Calculated properties

[GGA-PBE] Cr2LiF6 in R3, rhombohedral: density = 3.41 g/cm³, energy above the lowest-energy combination of other phases = 54 meV per atom, cohesive energy = 4.44 eV/atom, density of states at the Fermi level = 0.35 per eV per atom
[r²SCAN] Zr3Mg2S6 in C2/m, monoclinic: density = 4.05 g/cm³, cohesive energy = 5.16 eV/atom, density of states at the Fermi level = 0.398 per eV per atom
[r²SCAN] WSnCu6Se8 in F-43m, cubic: density = 6.07 g/cm³, energy above the lowest-energy combination of other phases = -25 meV per atom, cohesive energy = 3.80 eV/atom
[r²SCAN] ScVRu2 in Fm-3m: density = 8.48 g/cm³, cohesive energy = 5.82 eV/atom, density of states at the Fermi level = 0.19 per eV per atom
[r2SCAN+rVV10] Rb2I3Br3 in Pmc2_1, orthorhombic: density = 4.36 g/cm³, energy above the lowest-energy combination of other phases = 2 meV per atom, cohesive energy = 2.36 eV/atom
[r²SCAN] Ca3Na2I8 in R-3m, rhombohedral: density = 3.60 g/cm³, energy above the lowest-energy combination of other phases = 22 meV per atom, cohesive energy = 3.15 eV/atom
[r²SCAN] Re3MoHf2 in Ama2, orthorhombic: density = 16.18 g/cm³, energy above the lowest-energy combination of other phases = -3 meV per atom, cohesive energy = 7.21 eV/atom, density of states at the Fermi level = 0.84 per eV per atom
[r²SCAN] Al3Fe3MnV in P4/nmm, tetragonal: density = 6.21 g/cm³, cohesive energy = 4.32 eV/atom, density of states at the Fermi level = 0.252 per eV per atom
[r²SCAN] CoTaB2 in Pnma, orthorhombic: density = 11.56 g/cm³, energy above the lowest-energy combination of other phases = 18 meV per atom, cohesive energy = 6.88 eV/atom, density of states at the Fermi level = 0.33 per eV per atom
[r2SCAN+rVV10] VLi2S2 in P-3m1, trigonal: density = 2.82 g/cm³, energy above the lowest-energy combination of other phases = 80 meV per atom, cohesive energy = 4.23 eV/atom
[r²SCAN] Ca2BN5 in R-3m, rhombohedral: density = 2.17 g/cm³, energy above the lowest-energy combination of other phases = 34 meV per atom, cohesive energy = 5.14 eV/atom
[r2SCAN+rVV10] Sb3S4I in P21/m: density = 4.72 g/cm³, energy above the lowest-energy combination of other phases = 17 meV per atom, cohesive energy = 3.09 eV/atom
[r2SCAN+rVV10] Ac2ZrSeS4 in Pmc21: density = 6.33 g/cm³, energy above the lowest-energy combination of other phases = 28 meV per atom, cohesive energy = 5.85 eV/atom
[r²SCAN] InCu2Sc2 in P4/mbm, tetragonal: density = 6.16 g/cm³, energy above the lowest-energy combination of other phases = -50 meV per atom, cohesive energy = 4.07 eV/atom, density of states at the Fermi level = 0.69 per eV per atom
[r2SCAN+rVV10] Hg2O in C2/c: density = 12.16 g/cm³, energy above the lowest-energy combination of other phases = 18 meV per atom, cohesive energy = 1.73 eV/atom
[r²SCAN] Li4Al3Ge3O12I in P-43n: density = 3.23 g/cm³, energy above the lowest-energy combination of other phases = -6 meV per atom, cohesive energy = 5.20 eV/atom
[r²SCAN] CdHg3S4 in P3_121, trigonal: density = 7.43 g/cm³, energy above the lowest-energy combination of other phases = 49 meV per atom, cohesive energy = 2.12 eV/atom
[GGA-PBEsol] zinc-blende AlAs in F-43m: density = 3.684 g/cm³, cell length a = 5.685 Å, mean distance d_avg of the 4 nearest atoms from the Al site = 2.462 Å; vs measured: density 3.76 g/cm³ (zincblende), a = 5.66 Å (cubic, single crystal, 300 K)
[r²SCAN] Ni2LaSi2 in I4/mmm, tetragonal: density = 6.37 g/cm³, energy above the lowest-energy combination of other phases = -9 meV per atom, cohesive energy = 5.29 eV/atom, density of states at the Fermi level = 0.71 per eV per atom
[r²SCAN] Cu3Mn2O3F3 in P1: density = 4.71 g/cm³, energy above the lowest-energy combination of other phases = 129 meV per atom, cohesive energy = 4.27 eV/atom
[r²SCAN] Co4LaB4 in P4_2/n, tetragonal: density = 7.33 g/cm³, cohesive energy = 5.65 eV/atom
[GGA-PBE] ReLaSrC2 in Pnma, orthorhombic: density = 7.29 g/cm³, energy above the lowest-energy combination of other phases = 60 meV per atom, cohesive energy = 5.97 eV/atom, density of states at the Fermi level = 0.59 per eV per atom
[r2SCAN+rVV10] ZnCu3CsTe3 in R3m, rhombohedral: density = 5.33 g/cm³, energy above the lowest-energy combination of other phases = 183 meV per atom, cohesive energy = 3.06 eV/atom, density of states at the Fermi level = 0.23 per eV per atom
[r²SCAN] VMg2BiO6 in Cmcm, orthorhombic: density = 5.07 g/cm³, energy above the lowest-energy combination of other phases = 6 meV per atom, cohesive energy = 5.22 eV/atom; vs measured: density 5.093 g/cm³ (single crystal, calculated from X-ray cell, single-crystal X-ray diffraction)
[r²SCAN] Ta3Mo2Ru3B2 in Amm2: density = 12.92 g/cm³, energy above the lowest-energy combination of other phases = 151 meV per atom, cohesive energy = 7.02 eV/atom, density of states at the Fermi level = 0.66 per eV per atom
[r2SCAN+U] ReCrBaO6 in F-43m, cubic: density = 6.74 g/cm³, energy above the lowest-energy combination of other phases = 136 meV per atom
[r²SCAN] BiBaLi in Pnma, orthorhombic: density = 6.00 g/cm³, energy above the lowest-energy combination of other phases = 7 meV per atom, cohesive energy = 2.99 eV/atom
[GGA-PBEsol] Heusler TiRu2Al in Fm-3m: density = 8.409 g/cm³, mean nearest-neighbour (NN) spacing = 2.609 Å, cell length a = 6.026 Å, mean distance d_avg of the 8 nearest atoms from the Ru site = 2.609 Å
[GGA-PBE] zinc indium sulfide (ZnIn2S4) in R-3m, rhombohedral: density = 4.35 g/cm³, energy above the lowest-energy combination of other phases = 133 meV per atom, cohesive energy = 3.08 eV/atom; vs measured: ZnIn2S4 (layered hexagonal): density 4.38 g/cm³
[r²SCAN] calcium carbonate (CaCO3) in P3_221, trigonal: density = 2.81 g/cm³, cohesive energy = 6.07 eV/atom; vs measured: CaCO3 (R-3c): cohesive energy 5.916 eV per atom; CaCO3 (trigonal (marble), R-3c): density 2.71 g/cm³
[r2SCAN+U+rVV10] MnNbI6 in C2: density = 5.11 g/cm³, energy above the lowest-energy combination of other phases = 28 meV per atom
[r²SCAN] Li2NiN in P6/mmm: density = 3.36 g/cm³, cohesive energy = 3.53 eV/atom, density of states at the Fermi level = 0.31 per eV per atom